First-principles data

[DFT-r2SCAN] intermetallic HfPd4Pt3 (space group Immm): volume of the unit cell = 248.8 Å³, number of atoms in the cell = 16, volume per atom = 15.55 Å³
[BLYP] rocksalt chromium(III) nitride (remark: not the ground state; doubtful): volume of the unit cell = 75.06 Å³, number of formula units Z = 4, volume per atom = 9.382 Å³
[r2SCAN+U+rVV10] Cu2SbCl6 (space group C2): volume of the unit cell (Z = 4) = 884.2 Å³
[rev-vdW-DF2] zirconium hafnium selenide (ZrHfSe4) (space group P2/m): volume of the unit cell = 149.9 Å³, number of formula units Z = 1
[DFT-PBEsol] Ba2Zn4Si3Ge (space group Amm2): volume of the unit cell (20 atoms) = 400.1 Å³, volume per atom = 20.00 Å³
[DFT-PBEsol] intermetallic Ni7Ag2 (space group P-62m): volume of the unit cell = 108.3 Å³, number of formula units Z = 1, volume per atom = 12.03 Å³
[DFT-PBEsol] Rh5RuAl6 (space group Cmmm): volume of the unit cell (24 atoms) = 314.3 Å³
[SevenNet-l3i5 (machine-learned potential)] cubic perovskite CsHgF3: volume of the unit cell = 101.6 Å³, number of formula units Z = 1
[DFT-r2SCAN] intermetallic Rh5Ag3 (space group Pmm2): volume of the unit cell = 120.3 Å³, number of atoms in the cell = 8, volume per atom = 15.04 Å³
[DFT-PBEsol] bismuth niobium telluride (BiNbTe4) (space group P21/m): volume of the unit cell = 342.8 Å³, number of formula units Z = 2, volume per atom = 28.57 Å³
[PET-OMAD-S (machine-learned potential)] CdHgSSe (space group Pmn21): volume of the unit cell (8 atoms) = 213.4 Å³
[DFT-HSE06] indium sesquitelluride (space group Imm2): volume of the unit cell (Z = 2) = 372.4 Å³
[AM05] hafnium tungsten silicide (Hf3WSi2) (space group C2): volume of the unit cell (24 atoms) = 407.8 Å³, volume per atom = 16.99 Å³
[DFT-r2SCAN] magnesium titanium oxide (Mg2Ti3O8) (space group P63mc): volume of the unit cell = 282.4 Å³, number of formula units Z = 2
[DFT (LDA)] BeAg2GeS4 (space group I-42m): volume of the unit cell (16 atoms) = 297.7 Å³, volume per atom = 18.61 Å³
[MACE-MPA-0 (machine-learned potential)] intermetallic WPt5Pd2 (space group Fmmm): volume of the unit cell = 496.0 Å³, number of atoms in the cell = 32
[DFT-PBEsol] intermetallic Mn2Fe3Pt3 (space group R-3m) (remark: not the ground state): volume of the unit cell (hexagonal axes) = 323.5 Å³, number of formula units Z = 3
[BEEF-vdW] intermetallic RuPt3Cu2Al2 (space group Fmmm): volume of the unit cell (32 atoms) = 449.5 Å³, volume per atom = 14.05 Å³
[DFT-r2SCAN] silver copper fluoride (Ag3CuF6) (space group P21/c): volume of the unit cell = 268.0 Å³, number of atoms in the cell = 20
[DFT-PBEsol] La3Se2SF3 (space group R32): volume of the unit cell (hexagonal axes, Z = 3) = 545.3 Å³, volume per atom = 20.20 Å³
[AM05] CsTlSnF6 (space group P3m1): volume of the unit cell (9 atoms) = 185.4 Å³
[DFT-r2SCAN] beryllium difluoride (space group I213): volume of the unit cell (Z = 12) = 518.8 Å³, volume per atom = 14.41 Å³
[DFT-PBEsol] thallium lead gallium fluoride (TlPbGaF6) (space group P3) (remark: doubtful): volume of the unit cell = 147.6 Å³, number of atoms in the cell = 9, volume per atom = 16.40 Å³
[DFT-r2SCAN] Ba3Al2F12 (space group Pnnm): volume of the unit cell = 954.0 Å³, number of atoms in the cell = 68